Calculations on rhombohedral PdPtAsI (R3m, #160) with PBE+D3(BJ) yield a unit cell volume (hexagonal axes, Z = 3) of 251.3 Å³ and a volume per atom of 20.95 Å³.
Calculations on triclinic C19H21NO3 (P1, #1) with r²SCAN+rVV10 yield a unit cell volume (Z = 1) of 377.1 Å³ and a volume per atom of 8.570 Å³.
With vdW-DF-C09, we obtain for ZnPt5P (P4/mmm) a unit cell volume (7 atoms) of 104.6 Å³ and a volume per atom of 14.95 Å³.
With DFT (r2SCAN), we obtain for tetragonal In2SbTe2 (I4/mmm, #139) a unit cell volume of 601.0 Å³, a number of formula units Z of 4 and a volume per atom of 30.05 Å³.
With r²SCANh, we obtain for triclinic Sc4Nb3Sb(PO4)8(SO4)4 (P1, #1) a unit cell volume (Z = 1) of 973.8 Å³.
Calculations on orthorhombic NiAgAl (Cmcm, #63) with optB88-vdW (remark: doubtful: it relaxed to a cell whose proportions differ from the given one's by over 8%) yield a unit cell volume of 176.8 Å³ and a number of formula units Z of 4.
With DFT (r2SCAN), we obtain for orthorhombic Na2AlF5 (Cmcm, #63) a unit cell volume of 432.0 Å³ and a number of formula units Z of 4.
Calculations on orthorhombic antimony selenide bromide (SbSeBr) (Pnma, #62) with r²SCAN+rVV10 yield a unit cell volume of 351.8 Å³ and a number of atoms in the cell of 12.
Calculations on hexagonal Si2CGe (P63mc, #186) with DFT (r2SCAN) yield a unit cell volume of 121.8 Å³ and a number of atoms in the cell of 8.
With r²SCAN+rVV10, we obtain for monoclinic ZrSnGeSi3N8 (Pm, #6) a unit cell volume of 172.9 Å³ and a number of formula units Z of 1.
Calculations on trigonal La2Y3ScSe9 (P3m1, #156) with DFT (r2SCAN) yield a unit cell volume of 412.2 Å³ and a number of formula units Z of 1.
Calculations on Ca2NiIr3As4 (P-4m2) with DFT (r2SCAN) yield a unit cell volume (Z = 1) of 178.6 Å³.
With PET-OMat-S (machine-learned potential), we obtain for hexagonal close-packed lanthanum metal a unit cell volume of 75.29 Å³ and a number of atoms in the cell of 2.
Calculations on hexagonal ThGaAl (P-6m2, #187) with DFT (r2SCAN) yield a unit cell volume (3 atoms) of 68.04 Å³ and a volume per atom of 22.68 Å³.
Calculations on tetragonal NaAgCoBr4 (I-4, #82) with r²SCAN+U+rVV10 yield a unit cell volume of 413.7 Å³, a number of atoms in the cell of 14 and a volume per atom of 29.55 Å³.
Calculations on orthorhombic Ba6ZrSe5S3 (Fmm2, #42) with DFT (r2SCAN) yield a unit cell volume (Z = 4) of 2139 Å³.
With DFT (r2SCAN), we obtain for monoclinic In3Ga2P4Sb (Cm, #8) a unit cell volume of 503.9 Å³ and a number of formula units Z of 2.
With SCAN, we obtain for YCu (Pm-3m) a unit cell volume (Z = 1) of 40.92 Å³.
With DFT (r2SCAN), we obtain for monoclinic Ag3SF (C2/m, #12) a unit cell volume (Z = 4) of 345.2 Å³ and a volume per atom of 17.26 Å³.
Calculations on Ga3Al4P7 (I-4m2) with PET-MAD-S 1.6+D3(BJ) (machine-learned potential) yield a unit cell volume of 563.1 Å³, a number of atoms in the cell of 28 and a volume per atom of 20.11 Å³.
Calculations on Ag2S (Pn-3m) with DFT (r2SCAN) yield a unit cell volume (6 atoms) of 156.2 Å³.
With TM, we obtain for Ti4Al3 (P6/mmm) a unit cell volume (Z = 1) of 112.3 Å³ and a volume per atom of 16.04 Å³.
With hybrid DFT (HSE06), we obtain for tetragonal Sr2ZnS2F2 (P-4m2, #115) a unit cell volume (7 atoms) of 134.7 Å³.
With DFT (r2SCAN), we obtain for cubic Cr3TiN4 (Pm-3m, #221) a unit cell volume (Z = 1) of 72.56 Å³ and a volume per atom of 9.070 Å³.
Calculations on La6In2GaGe (F222) with PET-MAD-S 1.6 (machine-learned potential) yield a unit cell volume of 1187 Å³ and a number of formula units Z of 4.
Calculations on BaHfTe3 (P63/mmc) with r²SCAN+rVV10 yield a unit cell volume of 341.9 Å³ and a number of atoms in the cell of 10.
Calculations on zinc blende aluminium arsenide with PET-OMat-S (machine-learned potential) yield a unit cell volume (Z = 4) of 188.4 Å³.
With SevenNet-0 (machine-learned potential), we obtain for orthorhombic HfZr2Fe (Cmc21, #36) a unit cell volume (16 atoms) of 319.5 Å³.
Calculations on orthorhombic AlB3N2As2 (Cmm2, #35) with DFT (r2SCAN) yield a unit cell volume (Z = 2) of 171.2 Å³ and a volume per atom of 10.70 Å³.
With DFT-PBE, we obtain for trigonal Ir2Si3 (P-3m1, #164) a unit cell volume (Z = 1) of 74.24 Å³.
With HSE12s, we obtain for Si5C3 (R3m) a unit cell volume (hexagonal axes) of 292.5 Å³ and a number of atoms in the cell of 24.
Calculations on hexagonal gadolinium oxysulphide (P-3m1, #164) with DFT-PBEsol yield a unit cell volume of 83.25 Å³ and a number of atoms in the cell of 5.